First-principles data

When Zr2TiNb6 (Fmmm, no. 69) (pressurized to 9 GPa) is calculated with HSEsol, the electronic DOS in a window of about ±0.2 eV centered on the Fermi energy is 1.125 states/eV per atom.
We ran WC on MoNi7 (P-6m2, no. 187) (+1% (0001) biaxial strain) and found that its electronic DOS in a window of about ±0.2 eV centered on the Fermi energy is 1.187 states/eV per atom.